Simulation summary

Compound & Space group & Method & Unit cell volume [Å³] & Number of atoms in the cell \\
\hline
Pd6In3Hf2Ga & Cmmm & PBEsol & 407.4 & 24 \\